Computed values

CoMnO2 [P-4m2] | r2SCAN+U | unit cell volume: 50.08 Å³ | number of atoms in the cell: 4
SrSbO3 [C2/m] | r2SCAN meta-GGA | volume of the conventional unit cell: 286.6 Å³ | number of atoms in the cell: 20
Bi₂GaS₆Sc [Pm] | DFT (PBEsol) | volume of the conventional unit cell: 240.2 Å³ | number of atoms in the cell: 10
NbAl [P-6m2] | r2SCAN meta-GGA | unit cell volume: 34.35 Å³ | number of formula units Z: 1